First-principles data

Within DFT-r2SCAN, KBS2 (space group R-3c) is found to have a volume of the conventional unit cell (hexagonal axes) of 1789 Å³ and a number of formula units Z of 18.

Within HISS, Hg1 Li2 Si1 Te4 (space group I-42m) is found to have a volume of the conventional unit cell of 480.6 Å³, a number of atoms in the cell of 16 and a volume per atom of 30.04 Å³.

Within DFT-r2SCAN, Re3OsN (space group Pmma) is found to have a volume of the conventional unit cell of 251.8 Å³ and a number of formula units Z of 4.

Within r²SCAN+rVV10, Al2 Mn1 V1 (space group F-43m) is found to have a volume of the conventional unit cell of 201.9 Å³ and a number of formula units Z of 4.